Calculated properties

When HgCsBr3 (Pm-3m, no. 221) is calculated with GGA-PBEsol, the volume of the conventional unit cell is 170.0 Å³ and the number of formula units Z is 1.
When strontium copper tellurate (Sr2CuTeO6) (I4/m, no. 87) is calculated with r2SCAN+U+rVV10, the unit cell volume (Z = 2) is 248.4 Å³ and the volume per atom is 12.42 Å³.
We ran r²SCAN on BeZnP2 (Cmcm) and found that its volume of the conventional unit cell (Z = 4) is 264.6 Å³.
We ran r²SCAN on Al4MoTi (Amm2, no. 38) and found that its volume of the unit cell (12 atoms) is 183.3 Å³ and its volume per atom is 15.28 Å³.